Computed values

crystal, symmetry, theory, result
Al7InBa2, P-4m2, r²SCAN, interband contribution to ε2 at 3 eV 17; interband contribution to ε2 at 5 eV 4.2
Zn2La8Ge, C2/m, r²SCAN, interband contribution to ε2 at 0.5 eV 89; interband contribution to ε2 at 0.75 eV 67; interband contribution to ε2 at 1 eV 52; interband contribution to ε2 at 1.25 eV 43; interband contribution to ε2 at 1.5 eV 35; interband contribution to ε2 at 2 eV 23
Bi4Ag3S8, C2/m, r²SCAN, interband contribution to ε2 at 3 eV 16; interband contribution to ε2 at 5 eV 8.7
GaCa2Si, P21/m, r²SCAN, interband contribution to ε2 at 3 eV 13; interband contribution to ε2 at 5 eV 6.6
Al6RhLa, P4/mmm, r²SCAN, interband contribution to ε2 at 3 eV 17; interband contribution to ε2 at 5 eV 7.8
Co2MnAs, Fm-3m, r²SCAN, interband contribution to ε2 at 0.5 eV 20; interband contribution to ε2 at 0.75 eV 7.2; interband contribution to ε2 at 1 eV 4.5; interband contribution to ε2 at 1.25 eV 4.6; interband contribution to ε2 at 1.5 eV 5.8; interband contribution to ε2 at 2 eV 9.6
CuPt3Mg2Si4, P-4m2, r²SCAN, interband contribution to ε2 at 3 eV 6.5; interband contribution to ε2 at 5 eV 9.0
Bi2AuPt7Sb2, I4/mmm, r²SCAN, interband contribution to ε2 at 3 eV 12; interband contribution to ε2 at 5 eV 5.9
WPd3Pt4, I4/mmm, r²SCAN, interband contribution to ε2 at 0.5 eV 137; interband contribution to ε2 at 0.75 eV 90; interband contribution to ε2 at 1 eV 71; interband contribution to ε2 at 1.25 eV 59; interband contribution to ε2 at 1.5 eV 52; interband contribution to ε2 at 2 eV 28
Nb3Mo2Ru, Cmmm, r²SCAN, interband contribution to ε2 at 3 eV 23; interband contribution to ε2 at 5 eV 19
Al3OsGd3Ge2, P-62m, r²SCAN, interband contribution to ε2 at 3 eV 21; interband contribution to ε2 at 5 eV 9.8
ZnCu2GeTe3S, Cm, r2SCAN+rVV10, interband contribution to ε2 at 0.5 eV 2.8; interband contribution to ε2 at 0.75 eV 4.4; interband contribution to ε2 at 1 eV 6.5; interband contribution to ε2 at 1.25 eV 7.9; interband contribution to ε2 at 1.5 eV 7.6; interband contribution to ε2 at 2 eV 4.7
Ga2La, I41/amd, r²SCAN, interband contribution to ε2 at 3 eV 13; interband contribution to ε2 at 5 eV 11
YbNiC2, Amm2, r²SCAN, interband contribution to ε2 at 0.5 eV 7.6; interband contribution to ε2 at 0.75 eV 9.3; interband contribution to ε2 at 1 eV 8.3; interband contribution to ε2 at 1.25 eV 8.7; interband contribution to ε2 at 1.5 eV 9.7; interband contribution to ε2 at 2 eV 11
InPdNb2, Pmma, r²SCAN, interband contribution to ε2 at 0.5 eV 84; interband contribution to ε2 at 0.75 eV 61; interband contribution to ε2 at 1 eV 46; interband contribution to ε2 at 1.25 eV 33; interband contribution to ε2 at 1.5 eV 26; interband contribution to ε2 at 2 eV 21
Zn12Cu5Ca2, R-3m, r²SCAN, interband contribution to ε2 at 3 eV 9.3; interband contribution to ε2 at 5 eV 5.1
AuNb7, P4/mmm, r²SCAN, interband contribution to ε2 at 3 eV 17; interband contribution to ε2 at 5 eV 14
Y4SbPTe2, P2/m, r2SCAN+rVV10, interband contribution to ε2 at 0.5 eV 14; interband contribution to ε2 at 0.75 eV 4.9; interband contribution to ε2 at 1 eV 5.8; interband contribution to ε2 at 1.25 eV 5.7; interband contribution to ε2 at 1.5 eV 4.0; interband contribution to ε2 at 2 eV 5.2
Zn2IrRh, Cm, r²SCAN, interband contribution to ε2 at 3 eV 14; interband contribution to ε2 at 5 eV 7.1
Ba3Ag4Al7, C2/m, r²SCAN, interband contribution to ε2 at 0.5 eV 52; interband contribution to ε2 at 0.75 eV 40; interband contribution to ε2 at 1 eV 40; interband contribution to ε2 at 1.25 eV 32; interband contribution to ε2 at 1.5 eV 24; interband contribution to ε2 at 2 eV 20
La2Cu3InAl4, P-4m2, r²SCAN, interband contribution to ε2 at 3 eV 12; interband contribution to ε2 at 5 eV 9.5
AuCu2Pd, Fm-3m, r²SCAN, interband contribution to ε2 at 0.5 eV 80; interband contribution to ε2 at 0.75 eV 30; interband contribution to ε2 at 1 eV 17; interband contribution to ε2 at 1.25 eV 16; interband contribution to ε2 at 1.5 eV 17; interband contribution to ε2 at 2 eV 14
RhTe2, C2/m, r²SCAN, interband contribution to ε2 at 3 eV 18; interband contribution to ε2 at 5 eV 5.8
Al7PdLa2, I41md, r²SCAN, interband contribution to ε2 at 3 eV 16; interband contribution to ε2 at 5 eV 7.7